According to r²SCAN+rVV10, ScRhSe in F-43m has a net magnetic moment of 0.00 μB/atom.

At the r²SCAN+U level, Cs2NaCeF6 in R-3m (remark: the magnetic order is undecided) shows a net magnetic moment of 0.10 μB/atom.

According to r²SCAN+U, NaCr2O4 in Imma has a net magnetic moment of 0.71 μB/atom.

According to PBEsol, YZrSb in I4/mmm has a net magnetic moment of 0.00 μB/atom.

At the r²SCAN+U level, SrFeVO5 in C2/c shows a net magnetic moment of 0.00 μB/atom.

At the LDA level, VSe2 in P-3m1 (remark: not the ground state) shows a net magnetic moment of 0.00 μB/atom.

According to r2SCAN, Hf3BN in Cmcm has a net magnetic moment of 0.00 μB/atom.

According to r2SCAN, ThNi2Pt3 in P6/mmm has a net magnetic moment of 0.15 μB/atom.

At the PBE level, KNi2S2 in I4/mmm shows a net magnetic moment of 0.00 μB/atom.

According to r2SCAN, Pt2HgZn in P4/mmm has a net magnetic moment of 0.00 μB/atom.

At the r2SCAN level, SrCaSn2S4 in P4mm shows a net magnetic moment of 0.00 μB/atom.

At the r2SCAN level, CaSc2HfO6 in R3 shows a net magnetic moment of 0.00 μB/atom.

According to r2SCAN, NaCa4Mg4In in P4/m has a net magnetic moment of 0.00 μB/atom.

At the r²SCAN+rVV10 level, Tl2PbMgTe4 in I-42m shows a net magnetic moment of 0.00 μB/atom.

At the r²SCAN+U level, KFe3O5 in R32 shows a net magnetic moment of 0.00 μB/atom.

According to r²SCAN+rVV10, WI4F2 in I4/m has a net magnetic moment of 0.00 μB/atom.